When the tetragonal Zr3GeO8 (101)/1L-WSe2 interface is calculated with r2SCAN+rVV10 (remark: an idealized interface; this method failed its lab check), the reciprocal of the frozen-ion interface capacitance per unit area is 9.1 m²/F and the interface contribution to EOT (frozen ions) is 3.2 angstrom.
We ran r2SCAN+rVV10 on the ferroelectric orthorhombic ZrO2 (110)/fcc Au (110) interface (remark: an idealized interface; this method failed its lab check) and found that its reciprocal of the frozen-ion interface capacitance per unit area is 1.7 m²/F and its interface contribution to EOT (frozen ions) is 0.6 angstrom.